MgFeAl2 [Cmcm], double counting: fixed, bands: pbesol, kelvin: 600 by PBEsol+DMFT at 600 K with a fixed double counting, paramagnetic => paramagnet's gap by DMFT 0.0 eV, mass enhancement by DMFT 2.11, electronic heat capacity coefficient γ by DMFT, per formula unit 14.4 mJ/(mol K²), paramagnet's largest lasting local moment along one axis by DMFT 0.77 μB, largest instantaneous local moment along one axis by DMFT 1.79 μB
Co5AlSi2 [Pbam] by PBEsol+DMFT at 600 K with a fixed double counting, paramagnetic => paramagnet's gap by DMFT 0.0 eV, mass enhancement by DMFT 1.60, electronic heat capacity coefficient γ by DMFT, per formula unit 36.5 mJ/(mol K²), largest instantaneous local moment along one axis by DMFT 1.42 μB, paramagnet's largest lasting local moment along one axis by DMFT 0.34 μB
ZrNb3Mn6Fe2 [P3m1], double counting: fixed, bands: r2scan, kelvin: 600 by r2SCAN+DMFT at 600 K with a fixed double counting, paramagnetic => paramagnet's gap by DMFT 0.0 eV, paramagnet's largest lasting local moment along one axis by DMFT 0.68 μB, largest instantaneous local moment along one axis by DMFT 2.16 μB
Ti8MnB18 [R-3m], double counting: fixed, bands: r2scan, kelvin: 600 by r2SCAN+DMFT at 600 K with a fixed double counting, paramagnetic => paramagnet's gap by DMFT 0.0 eV, lasting local moment by DMFT 1.61 μB, instantaneous local moment by DMFT 2.47 μB
CoRhGe [Pnma], double counting: fixed, bands: r2scan, kelvin: 600 by r2SCAN+DMFT at 600 K with a fixed double counting, paramagnetic => paramagnet's gap by DMFT 0.0 eV, paramagnet's largest lasting local moment along one axis by DMFT 0.40 μB, largest instantaneous local moment along one axis by DMFT 1.44 μB
Mn5Al [Cmmm] by r2SCAN+DMFT at 600 K with a fixed double counting, paramagnetic => paramagnet's gap by DMFT 0.0 eV, largest instantaneous local moment along one axis by DMFT 3.08 μB
Fe2CoAl4 [I4/mmm], double counting: fixed, bands: r2scan, kelvin: 600 by r2SCAN+DMFT at 600 K with a fixed double counting, paramagnetic => paramagnet's gap by DMFT 0.0 eV, mass enhancement by DMFT 1.30, electronic heat capacity coefficient γ by DMFT, per formula unit 7.7 mJ/(mol K²), paramagnet's largest lasting local moment along one axis by DMFT 0.20 μB, largest instantaneous local moment along one axis by DMFT 1.54 μB
Ca2RhIrO6 [C2/m], u: 1.0, j: 0.1, double counting: fixed, bands: r2scan, kelvin: 600 by r2SCAN+DMFT at 600 K with U = 1 eV, J = 0.1 eV and a fixed double counting, paramagnetic => paramagnet's gap by DMFT 0.0 eV, mass enhancement by DMFT 1.01, paramagnet's largest lasting local moment along one axis by DMFT 0.11 μB, largest instantaneous local moment along one axis by DMFT 1.14 μB